When Cs2KCa2Br7 (space group I4/mmm) is calculated with r²SCAN+rVV10 shifted to the HSE06 gap, the static refractive index n(0) is 1.69, the clamped-ion dielectric permittivity ε(∞) is 2.86, the real part of the complex refractive index at 589 nm is 1.72, the birefringence in the long-wavelength limit is 0.006, the double refraction for 589 nm light is 0.006 and the Abbe number is 35.
We ran r²SCAN shifted to the HSE06 gap on monoclinic Tl(HF)2(AsF6) (space group #12) and found that its static refractive index n(0) is 1.47, its clamped-ion dielectric permittivity ε(∞) is 2.16, its real part of the complex refractive index at 589 nm is 1.48, its birefringence in the long-wavelength limit is 0.041, its double refraction for 589 nm light is 0.042 and its Abbe number is 55.
We ran r²SCAN+rVV10 shifted to the HSE06 gap on trigonal Rb2GdYTe4 (space group #164) and found that its static refractive index n(0) is 2.47, its clamped-ion dielectric permittivity ε(∞) is 6.12, its real part of the complex refractive index at 589 nm is 2.79, its birefringence in the long-wavelength limit is 0.139, its double refraction for 589 nm light is 0.288 and its direct absorption edge (α = 1 μm⁻¹) is 2.49 eV.
We ran r²SCAN+U shifted to the HSE06 gap on FeTaNbO6 (space group P42nm) and found that its static refractive index n(0) is 2.34, its clamped-ion dielectric permittivity ε(∞) is 5.46, its real part of the complex refractive index at 589 nm is 2.48, its birefringence in the long-wavelength limit is 0.085, its double refraction for 589 nm light is 0.137 and its direct absorption edge (α = 1 μm⁻¹) is 2.57 eV.
When monoclinic KBeVTe3 (space group #11) is calculated with r²SCAN+rVV10 shifted to the HSE06 gap, the static refractive index n(0) is 3.20, the clamped-ion dielectric permittivity ε(∞) is 10.2, the real part of the complex refractive index at 589 nm is 3.10, the birefringence in the long-wavelength limit is 0.791, the double refraction for 589 nm light is 0.186 and the direct absorption edge (α = 1 μm⁻¹) is 0.64 eV.
We ran r²SCAN shifted to the HSE06 gap on Na6CdO4 (space group P42/nmc) and found that its static refractive index n(0) is 1.73, its clamped-ion dielectric permittivity ε(∞) is 3.00, its real part of the complex refractive index at 589 nm is 1.81, its birefringence in the long-wavelength limit is 0.035, its double refraction for 589 nm light is 0.035 and its Abbe number is 9.5.
When orthorhombic Cs2CeAsS3Cl2 (space group #62) is calculated with r²SCAN+rVV10 shifted to the HSE06 gap, the static refractive index n(0) is 1.94, the clamped-ion dielectric permittivity ε(∞) is 3.77, the real part of the complex refractive index at 589 nm is 1.99, the birefringence in the long-wavelength limit is 0.090, the double refraction for 589 nm light is 0.107 and the Abbe number is 26.
We ran r²SCAN shifted to the HSE06 gap on tetragonal Cs2MgH4 (space group #139) and found that its static refractive index n(0) is 1.82, its clamped-ion dielectric permittivity ε(∞) is 3.32, its real part of the complex refractive index at 589 nm is 1.88, its birefringence in the long-wavelength limit is 0.015, its double refraction for 589 nm light is 0.016 and its Abbe number is 21.
When C12H12BiCl3N2 (space group P-1) is calculated with r²SCAN shifted to the HSE06 gap + SOC, the static refractive index n(0) is 1.85, the clamped-ion dielectric permittivity ε(∞) is 3.41, the real part of the complex refractive index at 589 nm is 1.90, the birefringence in the long-wavelength limit is 0.193, the double refraction for 589 nm light is 0.211 and the Abbe number is 20.
When triclinic C14H6Ag2N2NiO10 (space group #2) is calculated with r²SCAN+rVV10 shifted to the HSE06 gap, the static refractive index n(0) is 1.88, the clamped-ion dielectric permittivity ε(∞) is 3.52, the real part of the complex refractive index at 589 nm is 1.93, the birefringence in the long-wavelength limit is 0.278, the double refraction for 589 nm light is 0.321 and the Abbe number is 19.
We ran r²SCAN+rVV10 shifted to the HSE06 gap on rhombohedral KNdTe2 (space group #166) and found that its static refractive index n(0) is 2.50, its clamped-ion dielectric permittivity ε(∞) is 6.26, its real part of the complex refractive index at 589 nm is 2.83, its birefringence in the long-wavelength limit is 0.181, its double refraction for 589 nm light is 0.333 and its direct absorption edge (α = 1 μm⁻¹) is 2.69 eV.
When monoclinic C6H18N4O4 (space group #14) is calculated with r²SCAN+rVV10 shifted to the HSE06 gap, the static refractive index n(0) is 1.57, the clamped-ion dielectric permittivity ε(∞) is 2.45, the real part of the complex refractive index at 589 nm is 1.58, the birefringence in the long-wavelength limit is 0.077, the double refraction for 589 nm light is 0.081 and the Abbe number is 61.
We ran r²SCAN+rVV10 shifted to the HSE06 gap on rhombohedral LaAcAs2 (space group #166) and found that its static refractive index n(0) is 3.91, its clamped-ion dielectric permittivity ε(∞) is 15.3, its real part of the complex refractive index at 589 nm is 3.22, its birefringence in the long-wavelength limit is 0.029, its double refraction for 589 nm light is 0.011 and its direct absorption edge (α = 1 μm⁻¹) is 0.58 eV.
We ran r²SCAN shifted to the HSE06 gap + SOC on tetragonal Na2Mg2BiAs (space group #99) and found that its static refractive index n(0) is 3.03, its clamped-ion dielectric permittivity ε(∞) is 9.18, its real part of the complex refractive index at 589 nm is 3.53, its birefringence in the long-wavelength limit is 0.102, its double refraction for 589 nm light is 0.184 and its direct absorption edge (α = 1 μm⁻¹) is 0.99 eV.
When PbBeSiO4 (space group Cm) is calculated with r²SCAN shifted to the HSE06 gap, the static refractive index n(0) is 1.87, the clamped-ion dielectric permittivity ε(∞) is 3.51, the real part of the complex refractive index at 589 nm is 1.91, the birefringence in the long-wavelength limit is 0.030, the double refraction for 589 nm light is 0.036 and the Abbe number is 35.
We ran r²SCAN+rVV10 shifted to the HSE06 gap on triclinic C7H5AlCl2O2 (space group #2) and found that its static refractive index n(0) is 1.72, its clamped-ion dielectric permittivity ε(∞) is 2.97, its real part of the complex refractive index at 589 nm is 1.77, its birefringence in the long-wavelength limit is 0.294, its double refraction for 589 nm light is 0.350 and its Abbe number is 20.
When rutile-type calcium dibromide (space group #136) is calculated with r²SCAN+rVV10 shifted to the HSE06 gap, the static refractive index n(0) is 1.74, the clamped-ion dielectric permittivity ε(∞) is 3.04, the real part of the complex refractive index at 589 nm is 1.77, the birefringence in the long-wavelength limit is 0.024, the double refraction for 589 nm light is 0.025 and the Abbe number is 36.
When cubic Ac2UNpN6 (space group #225) is calculated with r²SCAN shifted to the HSE06 gap, the static refractive index n(0) is 3.18, the clamped-ion dielectric permittivity ε(∞) is 10.1, the real part of the complex refractive index at 589 nm is 4.10, the direct absorption edge (α = 1 μm⁻¹) is 1.83 eV, the computed excess of the optical onset over the energy gap is 0.17 eV and the direct absorption edge (α = 10 μm⁻¹) is 2.15 eV.
We ran r²SCAN+U shifted to the HSE06 gap on CaFe2CmO6 (space group P-1) and found that its static refractive index n(0) is 3.27, its clamped-ion dielectric permittivity ε(∞) is 10.7, its real part of the complex refractive index at 589 nm is 1.70, its birefringence in the long-wavelength limit is 1.095, its double refraction for 589 nm light is 1.049 and its direct absorption edge (α = 1 μm⁻¹) is 1.02 eV.
We ran r²SCAN+U+rVV10 shifted to the HSE06 gap on trigonal TlCaMnCl6 (space group #147) and found that its static refractive index n(0) is 2.01, its clamped-ion dielectric permittivity ε(∞) is 4.04, its real part of the complex refractive index at 589 nm is 1.48, its birefringence in the long-wavelength limit is 0.032, its double refraction for 589 nm light is 0.264 and its direct absorption edge (α = 1 μm⁻¹) is 1.70 eV.
When hexagonal BaSb (space group #187) is calculated with r²SCAN+rVV10 shifted to the HSE06 gap, the static refractive index n(0) is 3.15, the clamped-ion dielectric permittivity ε(∞) is 9.94, the birefringence in the long-wavelength limit is 1.410, the double refraction for 589 nm light is 0.273, the direct absorption edge (α = 1 μm⁻¹) is 1.55 eV and the computed excess of the optical onset over the energy gap is 0.92 eV.
We ran r²SCAN+rVV10 shifted to the HSE06 gap on trigonal RbPbScBr6 (space group #163) and found that its static refractive index n(0) is 1.88, its clamped-ion dielectric permittivity ε(∞) is 3.54, its real part of the complex refractive index at 589 nm is 1.95, its birefringence in the long-wavelength limit is 0.070, its double refraction for 589 nm light is 0.087 and its Abbe number is 19.
We ran r²SCAN+rVV10 shifted to the HSE06 gap on monoclinic C14H12Br2O6Zn (space group #15) and found that its static refractive index n(0) is 1.79, its clamped-ion dielectric permittivity ε(∞) is 3.22, its real part of the complex refractive index at 589 nm is 1.84, its birefringence in the long-wavelength limit is 0.054, its double refraction for 589 nm light is 0.047 and its Abbe number is 21.
When orthorhombic Cs2SnO2 (space group #19) is calculated with r²SCAN+rVV10 shifted to the HSE06 gap, the static refractive index n(0) is 1.98, the clamped-ion dielectric permittivity ε(∞) is 3.93, the real part of the complex refractive index at 589 nm is 2.10, the birefringence in the long-wavelength limit is 0.044, the double refraction for 589 nm light is 0.087 and the Abbe number is 8.7.
When tetragonal InCrTaO6 (space group #102) is calculated with r²SCAN+U shifted to the HSE06 gap, the static refractive index n(0) is 2.39, the clamped-ion dielectric permittivity ε(∞) is 5.73, the real part of the complex refractive index at 589 nm is 2.77, the birefringence in the long-wavelength limit is 0.107, the double refraction for 589 nm light is 0.255 and the direct absorption edge (α = 1 μm⁻¹) is 1.84 eV.
When rhombohedral KRaYB6O12 (space group #146) is calculated with r²SCAN shifted to the HSE06 gap, the static refractive index n(0) is 1.62, the clamped-ion dielectric permittivity ε(∞) is 2.64, the real part of the complex refractive index at 589 nm is 1.64, the birefringence in the long-wavelength limit is 0.076, the double refraction for 589 nm light is 0.079 and the Abbe number is 70.
When orthorhombic AlCm3S6 (space group #36) is calculated with r²SCAN shifted to the HSE06 gap, the static refractive index n(0) is 2.45, the clamped-ion dielectric permittivity ε(∞) is 5.98, the real part of the complex refractive index at 589 nm is 2.58, the birefringence in the long-wavelength limit is 0.053, the double refraction for 589 nm light is 0.070 and the Abbe number is 14.
We ran r²SCAN+rVV10 shifted to the HSE06 gap on C12H12B2F4N4O (space group P21) and found that its static refractive index n(0) is 1.82, its clamped-ion dielectric permittivity ε(∞) is 3.31, its real part of the complex refractive index at 589 nm is 1.97, its birefringence in the long-wavelength limit is 0.407, its double refraction for 589 nm light is 0.638 and its direct absorption edge (α = 1 μm⁻¹) is 3.07 eV.
When monoclinic CsRhH4 (space group #15) is calculated with r²SCAN shifted to the HSE06 gap, the static refractive index n(0) is 2.02, the clamped-ion dielectric permittivity ε(∞) is 4.07, the real part of the complex refractive index at 589 nm is 2.30, the birefringence in the long-wavelength limit is 0.545, the double refraction for 589 nm light is 1.102 and the direct absorption edge (α = 1 μm⁻¹) is 2.33 eV.
When orthorhombic cadmium metatitanate (space group #26) is calculated with r²SCAN shifted to the HSE06 gap, the static refractive index n(0) is 2.33, the clamped-ion dielectric permittivity ε(∞) is 5.44, the real part of the complex refractive index at 589 nm is 2.43, the birefringence in the long-wavelength limit is 0.023, the double refraction for 589 nm light is 0.025 and the Abbe number is 19.
When C16H16CuN2O10 (space group P-1) is calculated with r²SCAN+rVV10 shifted to the HSE06 gap, the static refractive index n(0) is 1.83, the clamped-ion dielectric permittivity ε(∞) is 3.36, the real part of the complex refractive index at 589 nm is 1.92, the birefringence in the long-wavelength limit is 0.651, the double refraction for 589 nm light is 0.790 and the Abbe number is 12.
When tetragonal Hg2Cd3SeS4 (space group #119) is calculated with r²SCAN+rVV10 shifted to the HSE06 gap, the static refractive index n(0) is 2.63, the clamped-ion dielectric permittivity ε(∞) is 6.91, the real part of the complex refractive index at 589 nm is 2.65, the birefringence in the long-wavelength limit is 0.043, the double refraction for 589 nm light is 0.118 and the direct absorption edge (α = 1 μm⁻¹) is 1.07 eV.